Computed values

* monoclinic NbOBrCl (space group C2, #5): r²SCAN+rVV10 volume of the conventional unit cell 342.4 Å³, number of atoms in the cell 16, volume per atom 21.40 Å³
* calcite-type InBO3 (space group R-3c): PBE cell volume (hexagonal axes, Z = 6) 324.6 Å³
* triclinic WNb4 (space group P-1, #2): HSE06 cell volume 86.60 Å³, number of atoms in the cell 5
* cubic VRuSi (space group F-43m, #216): PBEsol conventional cell volume 181.2 Å³, number of atoms in the cell 12